α-quartz GeO₂, Si–vacancy defect pair (SiGe–VGe) by HSE06 (remark: Si_Ge–v_Ge(-4) may not be converged; Si_Ge–v_Ge can rearrange into a lower defect; v_Ge(-4) may not be converged; v_Ge can rearrange into a lower defect) -> complex binding energy (Si_Ge (q = 0) + V_Ge (q = -4) ⇌ (Si_Ge-V_Ge) (q = -4), > 0 is attractive) -0.37 eV
bixbyite In₂O₃, Mg–Mg defect pair (MgIn–MgIn) by r²SCAN (remark: the host may rearrange around Mg_In–Mg_In(+1); the host may rearrange around Mg_In(+1)) -> complex binding energy (Mg_In (q = 0) + Mg_In (q = +1) ⇌ (Mg_In-Mg_In) (q = +1), > 0 is attractive) 0.89 eV
hexagonal GaN, S–Zn defect pair (SN–ZnGa) by HSE06 -> complex binding energy (Fermi level at the valence band maximum, > 0 is attractive) 0.50 eV, complex binding energy (Fermi level in the middle of the gap, > 0 is attractive) 0.84 eV, complex binding energy (Fermi level at the conduction band minimum, > 0 is attractive) 0.84 eV, complex binding energy (neutral pair from neutral constituents, > 0 is attractive) 3.70 eV
wurtzite AlN in P6₃mc, Be–Ca defect pair (BeAl–CaAl) by PBE0 -> complex binding energy (Be_Al (q = 0) + Ca_Al (q = 0) ⇌ (Be_Al-Ca_Al) (q = 0), > 0 is attractive) 0.73 eV, complex binding energy (Be_Al (q = -1) + Ca_Al (q = 0) ⇌ (Be_Al-Ca_Al) (q = -1), > 0 is attractive) 0.65 eV, complex binding energy (Be_Al (q = -1) + Ca_Al (q = -1) ⇌ (Be_Al-Ca_Al) (q = -2), > 0 is attractive) -0.42 eV
monoclinic ZrO₂ in P2₁/c, Ge–F defect pair (Ge_Zr–Fᵢ) by HSE06 (remark: Ge_Zr–F_i can rearrange into a lower defect; the host may rearrange around F_i(0); F_i can rearrange into a lower defect) -> complex binding energy (neutral pair from neutral constituents, > 0 is attractive) 0.58 eV
4H-SiC, B–vacancy defect pair (BSi–VSi) by r²SCAN (remark: B_Si–v_Si(-4) may not be converged; B_Si–v_Si can rearrange into a lower defect; v_Si can rearrange into a lower defect) -> complex binding energy (B_Si (q = -1) + V_Si (q = -3) ⇌ (B_Si-V_Si) (q = -4), > 0 is attractive) -0.87 eV
monoclinic Ga₂O₃, Li–Zn defect pair (LiGa–ZnGa) by HSE06 -> complex binding energy (Fermi level in the middle of the gap, > 0 is attractive) -0.61 eV, complex binding energy (Fermi level at the conduction band minimum, > 0 is attractive) -0.81 eV, complex binding energy (neutral pair from neutral constituents, > 0 is attractive) 1.01 eV
ordered Hf₀.₅Zr₀.₅O₂ in Pc, W–vacancy defect pair (WHf–VO), alloy with ordered site occupancy by PBE0 (remark: some electrons of W_Hf–v_O(-3) may be the host's own; some electrons of W_Hf(-3) may be the host's own) -> complex binding energy (W_Hf (q = -3) + V_O (q = 0) ⇌ (W_Hf-V_O) (q = -3), > 0 is attractive) 1.58 eV
rutile SnO2 in P42/mnm, In on Sn's site next to N on O's site by r²SCAN -> complex binding energy (In_Sn (q = -1) + N_O (q = 0) ⇌ (In_Sn-N_O) (q = -1), > 0 is attractive) -0.10 eV
baddeleyite-type HfO₂, Ba–In defect pair (BaHf–InHf) by HSE06 (remark: the host may rearrange around Ba_Hf–In_Hf(0); the host may rearrange around Ba_Hf(0)) -> complex binding energy (neutral pair from neutral constituents, > 0 is attractive) 1.16 eV
Si-I, Au–O defect pair (Au_Si–Oᵢ) by HSE06 -> complex binding energy (Fermi level at the valence band maximum, > 0 is attractive) 0.63 eV, complex binding energy (Fermi level in the middle of the gap, > 0 is attractive) 0.54 eV, complex binding energy (Fermi level at the conduction band minimum, > 0 is attractive) 0.51 eV, complex binding energy (neutral pair from neutral constituents, > 0 is attractive) 0.54 eV
cubic GaAs, B–N defect pair (BGa–NAs) by HSE06 (remark: B_Ga–N_As(-2) has rearranged away from the named sites) -> complex binding energy (Fermi level at the conduction band minimum, > 0 is attractive) 0.46 eV
CuAu-I ordered In₀.₅Ga₀.₅As in P-4m2, Si–Sn defect pair (SiGa–SnIn), alloy with ordered site occupancy by HSE06 -> complex binding energy (Fermi level at the valence band maximum, > 0 is attractive) -0.27 eV, complex binding energy (Fermi level in the middle of the gap, > 0 is attractive) -0.27 eV, complex binding energy (Fermi level at the conduction band minimum, > 0 is attractive) -0.27 eV, complex binding energy (neutral pair from neutral constituents, > 0 is attractive) -0.27 eV
zinc-blende SiGe in F-43m, As on Si's site next to interstitial F, an ordered alloy by HSE06 (remark: F_i can rearrange into a lower defect) -> complex binding energy (As_Si (q = +1) + Fᵢ (q = -1) ⇌ (As_Si-Fᵢ) (q = 0), > 0 is attractive) 0.35 eV
2H-WSe2 in P63/mmc, P on Se's site next to a vacancy of W by r²SCAN (remark: P_Se–v_W(0) can rearrange into a lower defect; P_Se–v_W can rearrange into a lower defect) -> complex binding energy (P_Se (q = 0) + V_W (q = 0) ⇌ (P_Se-V_W) (q = 0), > 0 is attractive) 0.53 eV
alpha-quartz SiO₂ in P3₂21, B–F defect pair (B_Si–Fᵢ) by r²SCAN (remark: B_Si–F_i(0) can rearrange into a lower defect; B_Si–F_i can rearrange into a lower defect; F_i can rearrange into a lower defect) -> complex binding energy (B_Si (q = 0) + Fᵢ (q = 0) ⇌ (B_Si-Fᵢ) (q = 0), > 0 is attractive) 2.27 eV
cuprite Cu₂O, Cl–Mg defect pair (ClO–MgCu) by r²SCAN (remark: Cl_O–Mg_Cu(0) can rearrange into a lower defect; Cl_O–Mg_Cu can rearrange into a lower defect; the host may rearrange around Cl_O(-1)) -> complex binding energy (Cl_O (q = -1) + Mg_Cu (q = +1) ⇌ (Cl_O-Mg_Cu) (q = 0), > 0 is attractive) 0.94 eV
hexagonal La₂O₃ in P-3m1, Hf–Si defect pair (HfLa–SiLa) by HSE06 -> complex binding energy (Hf_La (q = +1) + Si_La (q = +1) ⇌ (Hf_La-Si_La) (q = +2), > 0 is attractive) 0.34 eV
alpha-Al₂O₃ in R-3c, Hf–N defect pair (HfAl–NO) by HSE06 -> complex binding energy (Fermi level in the middle of the gap, > 0 is attractive) 0.91 eV, complex binding energy (neutral pair from neutral constituents, > 0 is attractive) 4.75 eV
2H-WS₂ in P6₃/mmc, Mo–vacancy defect pair (MoW–VS) by HSE06 -> complex binding energy (Mo_W (q = 0) + V_S (q = 0) ⇌ (Mo_W-V_S) (q = 0), > 0 is attractive) 0.00 eV, complex binding energy (Mo_W (q = 0) + V_S (q = -1) ⇌ (Mo_W-V_S) (q = -1), > 0 is attractive) 0.22 eV
BN in F-43m, C–vacancy defect pair (CN–VN) by HSE06 (remark: C_N–v_N can rearrange into a lower defect; v_N can rearrange into a lower defect) -> complex binding energy (Fermi level at the valence band maximum, > 0 is attractive) 1.09 eV, complex binding energy (Fermi level in the middle of the gap, > 0 is attractive) 0.95 eV, complex binding energy (Fermi level at the conduction band minimum, > 0 is attractive) -0.30 eV, complex binding energy (neutral pair from neutral constituents, > 0 is attractive) 4.60 eV
CaF₂ in Fm-3m, F–F defect pair (Fᵢ–Fᵢ) by r²SCAN (remark: the host may rearrange around F_i(+1)) -> complex binding energy (Fᵢ (q = 0) + Fᵢ (q = +1) ⇌ (Fᵢ-Fᵢ) (q = +1), > 0 is attractive) 0.36 eV
cubic GaSb, Ga–Ga defect pair (GaSb–GaSb) by HSE06 (remark: Ga_Sb(-1) may not be converged) -> complex binding energy (Ga_Sb (q = -1) + Ga_Sb (q = -1) ⇌ (Ga_Sb-Ga_Sb) (q = -2), > 0 is attractive) 0.17 eV, complex binding energy (Ga_Sb (q = -2) + Ga_Sb (q = -1) ⇌ (Ga_Sb-Ga_Sb) (q = -3), > 0 is attractive) -0.24 eV
alpha-SnO in P4/nmm, Na on Sn's site next to Y on Sn's site by HSE06 -> complex binding energy (Fermi level at the valence band maximum, > 0 is attractive) 0.23 eV, complex binding energy (Fermi level in the middle of the gap, > 0 is attractive) 0.23 eV, complex binding energy (Fermi level at the conduction band minimum, > 0 is attractive) 0.23 eV, complex binding energy (neutral pair from neutral constituents, > 0 is attractive) 0.84 eV